hybrid DFT (HSE06) run on Ga3SbAs2 (I-4m2, #119) finished: unit cell volume (12 atoms) = 298.4 Å³
vdW-DF-C09 run on CdSiMoO6 (P312) finished: unit cell volume (9 atoms) = 100.5 Å³
DFT (PBE) run on Bi3AlO6 (R3) finished: unit cell volume (hexagonal axes, 30 atoms) = 438.8 Å³
DFT (r2SCAN) run on TaNbCrMn (F-43m, #216) finished: unit cell volume = 231.5 Å³, number of atoms in the cell = 16
r2SCAN+rVV10 run on NiCr2S4 (C2/m) finished: unit cell volume (14 atoms) = 225.0 Å³
DFT (PBEsol) run on In2Al8P5Sb2As3 (Cm, #8) finished: unit cell volume = 965.4 Å³, number of formula units Z = 2
r2SCAN+SOC run on Pd3CuIn2 (P4/mmm, #123) finished: unit cell volume (Z = 1) = 95.97 Å³
GFN1-xTB (tight binding) run on Si2CGe (P3m1, #156) finished: unit cell volume (Z = 3) = 198.6 Å³, volume per atom = 16.55 Å³